Q: What does r2SCAN meta-GGA give for LiSmBi2 [P4/nmm] (remark: 4f moments left out)?
A: The net spin moment is 0.00 μB/atom.

Q: What does r2SCAN meta-GGA give for dilithium oxide [Pn-3m]?
A: The formation energy per atom is -1.66 eV/atom.
In experiments on Li2O (anti-CaF2 type, Fm-3m), the formation enthalpy is -599.1 kJ/mol.

Task: estimate the r2SCAN meta-GGA result for Zn2GeSiP4 [I-4] (calculated at 300 K).
Answer: upper cut-off frequency enclosing 50% of the integrated spectral thermal conductivity κ(ω) for 100 nm grains 79 cm⁻¹ and upper cut-off frequency enclosing 90% of the integrated spectral thermal conductivity κ(ω) for 100 nm grains 158 cm⁻¹

Task: estimate the r2SCAN+rVV10 result for Ag3PdBr6Cl2 [C2/m].
Answer: occupation n_4d per Ag atom 9.8, normalized first moment of the occupied Ag 4d projected density of states about EF -2.81 eV, occupation n_4d per Pd atom 8.6, normalized first moment of the occupied Pd 4d projected density of states about EF -4.04 eV, occupation n_4p per Br atom 5.3 and normalized first moment of the occupied Br 4p projected density of states about EF -2.73 eV

Task: estimate the r2SCAN meta-GGA result for Co3Ni [P4/mmm].
Answer: ratio of absorption cross-section to particle volume for a small sphere suspended in water at wavelengths of 400 to 700 nm 14 μm²/μm³ and ratio of absorption cross-section to particle volume for a small sphere suspended in water at wavelengths of 700 to 1350 nm 3.5 μm²/μm³

Task: estimate the HSE06 hybrid DFT result for Ga on Ta's site in amorphous Ta2O5 (mean over sites) (remark: this method missed its lab check; a learned potential made the glass).
Answer: E_vert(-1→-2) referenced to the valence band maximum 3.03 eV and -1 → -2 charge transition level below the conduction band bottom, atoms fixed in the relaxed structure of charge state -1 1.86 eV

Q: What does r2SCAN+rVV10 give for zirconium triselenide [P2_1/m]?
A: The vibrational free energy F_vib at T = 50 K is 28 meV/atom, the vibrational free energy F_vib at T = 100 K is 24 meV/atom, the vibrational free energy F_vib at T = 200 K is 3 meV/atom, the vibrational free energy F_vib at T = 298 K is -30 meV/atom, the vibrational free energy F_vib at T = 600 K is -171 meV/atom and the vibrational free energy F_vib at T = 1000 K is -418 meV/atom.

Task: estimate the r2SCAN meta-GGA result for TiZn2In [P4/mmm].
Answer: occupation n_3d per Ti atom 3.3, normalized first moment of the occupied Ti 3d projected density of states about EF -1.30 eV, occupation n_3d per Zn atom 9.9, normalized first moment of the occupied Zn 3d projected density of states about EF -7.41 eV, occupation n_5s per In atom 1.4 and normalized first moment of the occupied In 5s projected density of states about EF -6.20 eV

Task: estimate the r2SCAN+rVV10 result for glassy (Al2O3)0.53(La2O3)0.47 (remark: a learned potential made the glass; this method failed its lab check; its conductivities tend to be low).
Answer: κAF(300 K) 0.782 W/m-K and thermal diffusivity at room temperature 0.364 mm²/s

Task: estimate the mBEEF result for Pb2GeSn [Pmm2] (under an applied pressure of 4.5 GPa).
Answer: calculated energy gap 0.00 eV

Q: What does RPBE give for the (0001) face of Pt3Sn2OsTe6 [P-3m1]?
A: The energy of oxygen adsorption with the revised Perdew–Burke–Ernzerhof (RPBE) functional is 1.873 eV, the ΔE_OOH* (RPBE) is 3.68 eV and the DFT-RPBE adsorption energy of atomic oxygen minus that of OOH is -1.81 eV.

Task: estimate the r2SCAN+rVV10 result for InGaSb4 [Pm].
Answer: formation energy per atom -0.11 eV/atom

Task: estimate the r2SCAN meta-GGA result for RhPdAuBi [F-43m].
Answer: CIELAB lightness L* 77, CIELAB red-green coordinate a* 0.00, CIELAB b* 4 and colour coordinate C* (CIELAB) 4

Task: estimate the r2SCAN meta-GGA result for Sr2ScRhO5 [Cmc2_1].
Answer: cell volume per atom 13.4 Å3/atom

Task: estimate the r2SCAN with HSE06 band edges result for Sn on In's site in Bi3InMo2O12 [C2/c] (in the growth that favours it most) (remark: further charges may be stable).
Answer: formation energy for EF in the middle of the band gap -0.51 eV

Q: What does r2SCAN meta-GGA give for Ca2Ni2Ga [C2/c]?
A: The unscreened Drude ħω_p is 2.51 eV, the minimum unscreened ħω_p over polarizations is 1.80 eV, the lowest volume plasmon energy Ep is 12.00 eV, the plasmonic quality factor −ε1/ε2 at 633 nm is 0.37, the αs (opaque sample) is 39 % and the visible transmittance T_vis at a film thickness of 10 nm is 31 %.